Computed values

* 9R-barium ruthenium trioxide, point defect Ca<sub>Ba</sub> (site 2 of 2), 1 of 6 replaced: PET-OMAD-S (machine-learned potential) energy of substitution 0.6 eV